Computed values

HSE06 + spin-orbit coupling gives electron transport in BaZnB₂O₅ (C2, #5) a Seebeck coefficient at 600 K (doping 1e+18 per cm³) of -498 μV/K, a Seebeck coefficient at 600 K (doping 1e+19 per cm³) of -302 μV/K and a Seebeck coefficient at 600 K (doping 1e+20 per cm³) of -128 μV/K.

HSE06 + spin-orbit coupling gives electron transport in AgCu₂PS₄ (I-42m, #121) a Seebeck coefficient at 600 K (doping 1e+18 per cm³) of -509 μV/K, a Seebeck coefficient at 600 K (doping 1e+19 per cm³) of -324 μV/K, a Seebeck coefficient at 600 K (doping 1e+20 per cm³) of -197 μV/K and a Seebeck coefficient at 600 K (doping 1e+21 per cm³) of -106 μV/K.

HSE06 + spin-orbit coupling gives free holes in CaSc₂S₄ (Pnma, #62) a Seebeck coefficient at 600 K (doping 1e+18 per cm³) of 583 μV/K, a Seebeck coefficient at 600 K (doping 1e+19 per cm³) of 386 μV/K, a Seebeck coefficient at 600 K (doping 1e+20 per cm³) of 198 μV/K and a Seebeck coefficient at 600 K (doping 1e+21 per cm³) of 78 μV/K.

r²SCAN + spin-orbit coupling gives free holes in nevskite (bismuth monoselenide) (remark: The undoped crystal's own electrons and holes change the coefficient by 10 μV/K or more up to 10²⁰ per cm³ at 300 K, up to 10²⁰ at 600 K and up to 10²¹ at 900 K, and the second set's often at heavier doping and lower temperature too. Those values, of which some even have their sign reversed, hang on the overlap, and on giving electrons and holes the same relaxation time. r2SCAN can close a real gap. HSE06 gives these bands no gap) a Seebeck coefficient at 600 K (doping 1e+18 per cm³) of -39 μV/K, a Seebeck coefficient at 600 K (doping 1e+19 per cm³) of -36 μV/K and a Seebeck coefficient at 600 K (doping 1e+21 per cm³) of 17 μV/K.

HSE06 + spin-orbit coupling predicts that electron transport in TiCoRuAl (F-43m, #216) has a Seebeck coefficient at 600 K (doping 1e+18 per cm³) of -715 μV/K, a Seebeck coefficient at 600 K (doping 1e+19 per cm³) of -535 μV/K, a Seebeck coefficient at 600 K (doping 1e+20 per cm³) of -337 μV/K and a Seebeck coefficient at 600 K (doping 1e+21 per cm³) of -146 μV/K.

r²SCAN + spin-orbit coupling gives free holes in Ba₂MgBiSb (Cmc2₁, #36) (remark: The undoped crystal's own electrons and holes change the coefficient by 10 μV/K or more up to 10¹⁸ per cm³ at 900 K, and the second set's often at heavier doping and lower temperature too. Those values hang on the gap, and on giving electrons and holes the same relaxation time. r2SCAN usually makes a gap too narrow. HSE06 gives these bands a gap of 0.82 eV) a Seebeck coefficient at 600 K (doping 1e+18 per cm³) of 535 μV/K, a Seebeck coefficient at 600 K (doping 1e+19 per cm³) of 342 μV/K, a Seebeck coefficient at 600 K (doping 1e+20 per cm³) of 167 μV/K and a Seebeck coefficient at 600 K (doping 1e+21 per cm³) of 45 μV/K.

r²SCAN + spin-orbit coupling predicts that electrons in PbSnTe2 (P4/mmm) (remark: The undoped crystal's own electrons and holes change the coefficient by 10 μV/K or more up to 10¹⁹ per cm³ at 300 K, up to 10¹⁹ at 600 K and up to 10²⁰ at 900 K, and the second set's often at heavier doping and lower temperature too. Those values, of which some even have their sign reversed, hang on the gap, and on giving electrons and holes the same relaxation time. r2SCAN usually makes a gap too narrow. HSE06 gives these bands a gap of 0.04 eV) has a Seebeck coefficient at 600 K (doping 1e+19 per cm³) of -48 μV/K, a Seebeck coefficient at 600 K (doping 1e+20 per cm³) of -87 μV/K and a Seebeck coefficient at 600 K (doping 1e+21 per cm³) of -76 μV/K.

r²SCAN + spin-orbit coupling gives free holes in aluminum arsenate (I-4, #82) (remark: The holes are so heavy that they may hop rather than move in bands, which the calculation assumes) a Seebeck coefficient at 600 K (doping 1e+18 per cm³) of 931 μV/K, a Seebeck coefficient at 600 K (doping 1e+19 per cm³) of 732 μV/K, a Seebeck coefficient at 600 K (doping 1e+20 per cm³) of 534 μV/K and a Seebeck coefficient at 600 K (doping 1e+21 per cm³) of 335 μV/K.

r²SCAN + spin-orbit coupling predicts that electron transport in Cu₂In₂SiS₆ (Cc, #9) (remark: The undoped crystal's own electrons and holes change the coefficient by 10 μV/K or more up to 10¹⁸ per cm³ at 900 K, and the second set's often at heavier doping and lower temperature too. Those values hang on the gap, and on giving electrons and holes the same relaxation time. r2SCAN usually makes a gap too narrow. HSE06 gives these bands a gap of 1.69 eV) has a Seebeck coefficient at 600 K (doping 1e+18 per cm³) of -396 μV/K, a Seebeck coefficient at 600 K (doping 1e+19 per cm³) of -208 μV/K and a Seebeck coefficient at 600 K (doping 1e+20 per cm³) of -73 μV/K.

r²SCAN + spin-orbit coupling gives electron transport in HP2-silicon disulfide a Seebeck coefficient at 600 K (doping 1e+18 per cm³) of -615 μV/K, a Seebeck coefficient at 600 K (doping 1e+19 per cm³) of -416 μV/K, a Seebeck coefficient at 600 K (doping 1e+20 per cm³) of -221 μV/K and a Seebeck coefficient at 600 K (doping 1e+21 per cm³) of -59 μV/K.

r²SCAN + spin-orbit coupling gives free holes in ZrNb₃O₆ (R-3, #148) (remark: The undoped crystal's own electrons and holes change the coefficient by 10 μV/K or more up to 10¹⁸ per cm³ at 900 K, and the second set's often at heavier doping and lower temperature too. Those values hang on the gap, and on giving electrons and holes the same relaxation time. r2SCAN usually makes a gap too narrow. HSE06 gives these bands a gap of 1.93 eV) a Seebeck coefficient at 600 K (doping 1e+18 per cm³) of 699 μV/K, a Seebeck coefficient at 600 K (doping 1e+19 per cm³) of 500 μV/K, a Seebeck coefficient at 600 K (doping 1e+20 per cm³) of 303 μV/K and a Seebeck coefficient at 600 K (doping 1e+21 per cm³) of 115 μV/K.

HSE06 + spin-orbit coupling predicts that electron transport in PbZrO₄ (I4₁/a, #88) has a Seebeck coefficient at 600 K (doping 1e+18 per cm³) of -479 μV/K, a Seebeck coefficient at 600 K (doping 1e+19 per cm³) of -285 μV/K and a Seebeck coefficient at 600 K (doping 1e+20 per cm³) of -116 μV/K.

HSE06 + spin-orbit coupling predicts that free holes in SrMg₂As₂ (P-3m1, #164) has a Seebeck coefficient at 600 K (doping 1e+18 per cm³) of 576 μV/K, a Seebeck coefficient at 600 K (doping 1e+19 per cm³) of 380 μV/K, a Seebeck coefficient at 600 K (doping 1e+20 per cm³) of 196 μV/K and a Seebeck coefficient at 600 K (doping 1e+21 per cm³) of 79 μV/K.

HSE06 + spin-orbit coupling gives free holes in α-sodium monouranate a Seebeck coefficient at 600 K (doping 1e+18 per cm³) of 736 μV/K, a Seebeck coefficient at 600 K (doping 1e+19 per cm³) of 538 μV/K, a Seebeck coefficient at 600 K (doping 1e+20 per cm³) of 341 μV/K and a Seebeck coefficient at 600 K (doping 1e+21 per cm³) of 156 μV/K.

r²SCAN + spin-orbit coupling gives free holes in AgSnVO₅ (C2/c, #15) (remark: The undoped crystal's own electrons and holes change the coefficient by 10 μV/K or more up to 10¹⁸ per cm³ at 900 K, and the second set's often at heavier doping and lower temperature too. Those values hang on the gap, and on giving electrons and holes the same relaxation time. r2SCAN usually makes a gap too narrow. HSE06 gives these bands a gap of 2.76 eV; The holes are so heavy that they may hop rather than move in bands, which the calculation assumes) a Seebeck coefficient at 600 K (doping 1e+18 per cm³) of 806 μV/K, a Seebeck coefficient at 600 K (doping 1e+19 per cm³) of 607 μV/K, a Seebeck coefficient at 600 K (doping 1e+20 per cm³) of 408 μV/K and a Seebeck coefficient at 600 K (doping 1e+21 per cm³) of 206 μV/K.

HSE06 + spin-orbit coupling gives free holes in defect chalcopyrite zinc aluminum selenide a Seebeck coefficient at 600 K (doping 1e+18 per cm³) of 699 μV/K, a Seebeck coefficient at 600 K (doping 1e+19 per cm³) of 502 μV/K, a Seebeck coefficient at 600 K (doping 1e+20 per cm³) of 308 μV/K and a Seebeck coefficient at 600 K (doping 1e+21 per cm³) of 144 μV/K.

HSE06 + spin-orbit coupling gives electrons in Sr3CaS4 (Cmmm) a Seebeck coefficient at 600 K (doping 1e+18 per cm³) of -585 μV/K, a Seebeck coefficient at 600 K (doping 1e+19 per cm³) of -388 μV/K, a Seebeck coefficient at 600 K (doping 1e+20 per cm³) of -199 μV/K and a Seebeck coefficient at 600 K (doping 1e+21 per cm³) of -63 μV/K.

r²SCAN + spin-orbit coupling gives electron transport in alpha-Ce(SO₄)₂·4H₂O (remark: The undoped crystal's own electrons and holes change the coefficient by 10 μV/K or more up to 10¹⁸ per cm³ at 600 K and up to 10²⁰ at 900 K, and the second set's often at heavier doping and lower temperature too. Those values, of which some even have their sign reversed, hang on the gap, and on giving electrons and holes the same relaxation time. r2SCAN usually makes a gap too narrow. HSE06 gives these bands a gap of 2.56 eV; The electrons are so heavy that they may hop rather than move in bands, which the calculation assumes) a Seebeck coefficient at 600 K (doping 1e+18 per cm³) of -878 μV/K, a Seebeck coefficient at 600 K (doping 1e+19 per cm³) of -699 μV/K, a Seebeck coefficient at 600 K (doping 1e+20 per cm³) of -501 μV/K and a Seebeck coefficient at 600 K (doping 1e+21 per cm³) of -302 μV/K.

HSE06 + spin-orbit coupling predicts that holes in (H3O)2ZrF6 (C2/c) (remark: The holes are so heavy that they may hop rather than move in bands, which the calculation assumes) has a Seebeck coefficient at 600 K (doping 1e+18 per cm³) of 872 μV/K, a Seebeck coefficient at 600 K (doping 1e+19 per cm³) of 674 μV/K, a Seebeck coefficient at 600 K (doping 1e+20 per cm³) of 475 μV/K and a Seebeck coefficient at 600 K (doping 1e+21 per cm³) of 275 μV/K.

r²SCAN + spin-orbit coupling gives free holes in Na₂AuSb (Cmcm, #63) (remark: The undoped crystal's own electrons and holes change the coefficient by 10 μV/K or more up to 10¹⁹ per cm³ at 600 K and up to 10¹⁹ at 900 K, and the second set's often at heavier doping and lower temperature too. Those values, of which some even have their sign reversed, hang on the gap, and on giving electrons and holes the same relaxation time. r2SCAN usually makes a gap too narrow. HSE06 gives these bands a gap of 0.53 eV) a Seebeck coefficient at 600 K (doping 1e+18 per cm³) of 156 μV/K, a Seebeck coefficient at 600 K (doping 1e+19 per cm³) of 396 μV/K, a Seebeck coefficient at 600 K (doping 1e+20 per cm³) of 222 μV/K and a Seebeck coefficient at 600 K (doping 1e+21 per cm³) of 73 μV/K.

HSE06 + spin-orbit coupling predicts that electrons in HfS3 (Cmcm) has a Seebeck coefficient at 600 K (doping 1e+18 per cm³) of -580 μV/K, a Seebeck coefficient at 600 K (doping 1e+19 per cm³) of -382 μV/K, a Seebeck coefficient at 600 K (doping 1e+20 per cm³) of -188 μV/K and a Seebeck coefficient at 600 K (doping 1e+21 per cm³) of -61 μV/K.

r²SCAN + spin-orbit coupling gives free holes in NaLi₂AsO₄ (Pmn2₁, #31) (remark: The holes are so heavy that they may hop rather than move in bands, which the calculation assumes) a Seebeck coefficient at 600 K (doping 1e+18 per cm³) of 852 μV/K, a Seebeck coefficient at 600 K (doping 1e+19 per cm³) of 654 μV/K, a Seebeck coefficient at 600 K (doping 1e+20 per cm³) of 456 μV/K and a Seebeck coefficient at 600 K (doping 1e+21 per cm³) of 264 μV/K.

HSE06 + spin-orbit coupling gives free holes in ordered BeGeAs₀.₅P₁.₅ (C2, #5) a Seebeck coefficient at 600 K (doping 1e+18 per cm³) of 568 μV/K, a Seebeck coefficient at 600 K (doping 1e+19 per cm³) of 374 μV/K, a Seebeck coefficient at 600 K (doping 1e+20 per cm³) of 199 μV/K and a Seebeck coefficient at 600 K (doping 1e+21 per cm³) of 73 μV/K.

HSE06 + spin-orbit coupling predicts that electron transport in strontium metaborate (P2₁/c, #14) has a Seebeck coefficient at 600 K (doping 1e+18 per cm³) of -606 μV/K, a Seebeck coefficient at 600 K (doping 1e+19 per cm³) of -411 μV/K, a Seebeck coefficient at 600 K (doping 1e+20 per cm³) of -235 μV/K and a Seebeck coefficient at 600 K (doping 1e+21 per cm³) of -105 μV/K.

HSE06 + spin-orbit coupling gives holes in HgSnS (P3m1) a Seebeck coefficient at 600 K (doping 1e+18 per cm³) of 515 μV/K, a Seebeck coefficient at 600 K (doping 1e+19 per cm³) of 395 μV/K, a Seebeck coefficient at 600 K (doping 1e+20 per cm³) of 201 μV/K and a Seebeck coefficient at 600 K (doping 1e+21 per cm³) of 56 μV/K.

r²SCAN + spin-orbit coupling gives free holes in wurtzite zinc sulphide (P6₃mc, #186) a Seebeck coefficient at 600 K (doping 1e+18 per cm³) of 668 μV/K, a Seebeck coefficient at 600 K (doping 1e+19 per cm³) of 470 μV/K and a Seebeck coefficient at 600 K (doping 1e+20 per cm³) of 278 μV/K.

r²SCAN + spin-orbit coupling predicts that electrons in HfSiO4 (I41/amd) has a Seebeck coefficient at 600 K (doping 1e+18 per cm³) of -827 μV/K, a Seebeck coefficient at 600 K (doping 1e+19 per cm³) of -629 μV/K, a Seebeck coefficient at 600 K (doping 1e+20 per cm³) of -430 μV/K and a Seebeck coefficient at 600 K (doping 1e+21 per cm³) of -231 μV/K.

r²SCAN + spin-orbit coupling gives holes in MgHfN2 (R-3m) a Seebeck coefficient at 600 K (doping 1e+18 per cm³) of 689 μV/K, a Seebeck coefficient at 600 K (doping 1e+19 per cm³) of 492 μV/K, a Seebeck coefficient at 600 K (doping 1e+20 per cm³) of 303 μV/K and a Seebeck coefficient at 600 K (doping 1e+21 per cm³) of 137 μV/K.

r²SCAN + spin-orbit coupling predicts that electron transport in Al₂SiSe (I-42d, #122) has a Seebeck coefficient at 600 K (doping 1e+18 per cm³) of -551 μV/K, a Seebeck coefficient at 600 K (doping 1e+19 per cm³) of -355 μV/K, a Seebeck coefficient at 600 K (doping 1e+20 per cm³) of -178 μV/K and a Seebeck coefficient at 600 K (doping 1e+21 per cm³) of -59 μV/K.

r²SCAN + spin-orbit coupling gives holes in MgHfO3 (R-3) a Seebeck coefficient at 600 K (doping 1e+18 per cm³) of 879 μV/K, a Seebeck coefficient at 600 K (doping 1e+19 per cm³) of 680 μV/K, a Seebeck coefficient at 600 K (doping 1e+20 per cm³) of 482 μV/K and a Seebeck coefficient at 600 K (doping 1e+21 per cm³) of 283 μV/K.

r²SCAN + spin-orbit coupling predicts that electrons in La4N2Te2Se (C2/m) (remark: The undoped crystal's own electrons and holes change the coefficient by 10 μV/K or more up to 10¹⁸ per cm³ at 900 K, and the second set's often at heavier doping and lower temperature too. Those values hang on the gap, and on giving electrons and holes the same relaxation time. r2SCAN usually makes a gap too narrow. HSE06 gives these bands a gap of 1.21 eV) has a Seebeck coefficient at 600 K (doping 1e+18 per cm³) of -643 μV/K, a Seebeck coefficient at 600 K (doping 1e+19 per cm³) of -446 μV/K, a Seebeck coefficient at 600 K (doping 1e+20 per cm³) of -249 μV/K and a Seebeck coefficient at 600 K (doping 1e+21 per cm³) of -64 μV/K.

r²SCAN + spin-orbit coupling gives electron transport in K₃Cu₃As₂ (R-3m, #166) a Seebeck coefficient at 600 K (doping 1e+18 per cm³) of -629 μV/K, a Seebeck coefficient at 600 K (doping 1e+19 per cm³) of -432 μV/K, a Seebeck coefficient at 600 K (doping 1e+20 per cm³) of -240 μV/K and a Seebeck coefficient at 600 K (doping 1e+21 per cm³) of -89 μV/K.